Calculated properties

At the r2SCAN+rVV10 level, Na₃YbAt₆ (C2) shows a density of states at the Fermi level of 0.41 per eV per atom, a γ_bare of 9.6 mJ/(mol K²), a mass density of 6.29 g/cm3, a spin-orbit-corrected formation energy per atom of -1.101 eV atom⁻¹ and a density of states at the Fermi level with spin-orbit coupling of 0.66 per eV per atom. According to r2SCAN, ZrSeTe (F4̄3m) has a frequency of the lowest Γ-point optical mode (negative values denote imaginary frequencies) of 55.41 cm⁻¹, a linear CTE α_avg (300 K) of 12.02 ppm/°C, an overall Grueneisen parameter (T = 300 K) of 0.928, an isobaric heat capacity C_p at T = 300 K of 72.84 J/(mol K) and an absolute entropy at 298.15 K of 119.46 J/(mol K). According to r2SCAN, CuRhSiS4 (Imma) has a vibrational entropy at 50 K of 7.7 J/(mol K), a vibrational entropy at 100 K of 35.0 J/(mol K), a vibrational entropy at 200 K of 101.5 J/(mol K), a vibrational entropy at 298 K of 156.8 J/(mol K), a vibrational entropy at 600 K of 268.8 J/(mol K) and a vibrational entropy at 1000 K of 355.6 J/(mol K). At the r2SCAN level, Mg₅Cu₄Zn (P4/mmm) shows an energy above hull (E_hull) of 71 meV per atom, an atomisation energy per atom of 2.63 eV atom⁻¹, a density of states at the Fermi level of 0.28 per eV per atom, a γ_bare of 6.6 mJ/(mol K²) and a mass density of 4.70 g/cm3. At the r2SCAN+rVV10 level, Sc₂TeS₂ (Immm) shows a vibrational entropy at 50 K of 19.5 J/(mol K), a vibrational entropy at 100 K of 52.5 J/(mol K), a vibrational entropy at 200 K of 113.5 J/(mol K), a vibrational entropy at 298 K of 157.0 J/(mol K), a vibrational entropy at 600 K of 240.5 J/(mol K) and a vibrational entropy at 1000 K of 303.0 J/(mol K). At the r2SCAN level, Ni₅B₃ (I4/mcm) shows an energy above hull (E_hull) of 38 meV per atom, an atomisation energy per atom of 5.48 eV atom⁻¹, a density of states at the Fermi level of 0.45 per eV per atom, a γ_bare of 8.40 mJ/(mol K²) and a mass density of 8.02 g/cm3. According to r2SCAN, Sm₄O₄Se₃ (Amm2) has a constant-volume heat capacity at 50 K of 69 J/(mol K), a constant-volume heat capacity at 100 K of 141 J/(mol K), a constant-volume heat capacity at 200 K of 211 J/(mol K), a constant-volume heat capacity at 298 K of 240 J/(mol K), a constant-volume heat capacity at 600 K of 265 J/(mol K) and a constant-volume heat capacity at 1000 K of 271 J/(mol K). According to r2SCAN, CoGe₄ (I4/mmm) has an energy above hull (E_hull) of 147 meV per atom, an atomisation energy per atom of 3.94 eV atom⁻¹, a density of states at the Fermi level of 0.36 per eV per atom, a γ_bare of 4.20 mJ/(mol K²) and a mass density of 7.02 g/cm3. According to r2SCAN, Mg₈Pt₄B (Fd3̄m) has an energy above hull (E_hull) of 0.0 meV per atom, an atomisation energy per atom of 3.98 eV atom⁻¹, a density of states at the Fermi level of 0.20 per eV per atom, a γ_bare of 6.2 mJ/(mol K²), a mass density of 7.14 g/cm3 and a spin-orbit-corrected formation energy per atom of -0.682 eV atom⁻¹. At the PBEsol+DMFT level, MgTi2Nb (P4/mmm) shows an electronic specific heat coefficient of 14.688 mJ/(mol K²). According to PBEsol+DMFT, Na₂PdO₂ (R3̄m) has an electronic specific heat coefficient of 11.685 mJ/(mol K²). At the r2SCAN level, SrCaPd₂P₂ (P3̄m1) shows an energy above hull (E_hull) of 7 meV per atom, an atomisation energy per atom of 4.26 eV atom⁻¹, a density of states at the Fermi level of 0.52 per eV per atom, a γ_bare of 7.26 mJ/(mol K²) and a mass density of 5.32 g/cm3.